Within WC, 3C-SiC (+1.6% strain applied along the [110] axis) is found to have an orientationally averaged effective hole mass (harmonic average) of 0.487 m0. Experimentally, unstrained SiC (3C, F-43m) has a hole mass of 0.45 m_e. S6 Se2 Sn3 Zr1 (space group Cm, No. 8) was studied in DFT (PBEsol) (remark: doubtful: the gap is so narrow that the bands may be inverted), where its orientationally averaged effective hole mass (harmonic average) equals 0.747 m0.